Computed values

When ordered In2As0.5P0.5Bi in I-4 ((001) biaxial strain, ε = +0.75%) is calculated with r²SCAN, the strain normal to the (001) plane is -0.849 %. When FeSn4 in P4/mcc (+0.5% biaxial strain in the (001) plane) is calculated with PBEsol, the strain normal to the (001) plane is -0.399 %.